Computed values

crystal	space group	theory	result
HfNb5N6	C2/m	DFT (r2SCAN)	volume of the conventional unit cell (Z = 2) 261.7 Å³
Al4PtNi	P2/m	PET-OMat-S (machine-learned potential)	unit cell volume (Z = 1) 86.91 Å³
Ba3In2Si4	C2/m	DFT (r2SCAN)	unit-cell volume (Z = 2) 506.7 Å³
zinc indium telluride	P-42m	DFT (LDA)	unit cell volume (Z = 1) 223.5 Å³
NbZrCGe	P-6m2	r2SCAN+SOC	cell volume (8 atoms) 122.9 Å³
Re5Os4B	P-6m2	DFT (r2SCAN)	unit cell volume (10 atoms) 135.7 Å³
L12 PdCu3	-	CHGNet 0.3.0 (machine-learned potential)	unit cell volume 51.18 Å³; number of atoms in the cell 4; volume per atom 12.80 Å³
LuGeF7	P21/c	PBE0	unit cell volume (Z = 4) 464.4 Å³
ordered In0.8Al0.2As	Cm	hybrid DFT (HSE06)	unit cell volume (20 atoms) 543.6 Å³
PrCuGe2	Cmcm	r2SCAN+rVV10	cell volume V 309.0 Å³; number of atoms in the cell 16
Na2MnI6	Fm-3m	DFT-PBEsol	unit-cell volume 1270 Å³; number of atoms in the cell 36
RhSb2	P21/c	N12	unit-cell volume 254.1 Å³; number of atoms in the cell 12
Sc11Mg9Ni4	Cmmm	r2SCAN+rVV10	unit cell volume 983.5 Å³; number of formula units Z 2
La4Ni3O10	Cmce	PBE0	unit cell volume 828.9 Å³; number of atoms in the cell 68
PtAu	R-3m	DFT (r2SCAN)	unit-cell volume (hexagonal axes) 97.77 Å³; number of formula units Z 3
Fe2Pt5Ni3	C2/m	EAM (force field)	unit cell volume 254.0 Å³; number of atoms in the cell 20; volume per atom 12.70 Å³